ZrCo2P2 [P-3m1] (at 3 GPa) was studied in mBEEF, where its volume equals 13 Å³ per atom.

TiSiO4 [I-4, No. 82] (+3% biaxial strain in the (001) plane) was studied in DFT (r2SCAN), where its theoretical smallest direct gap equals 4.498 eV.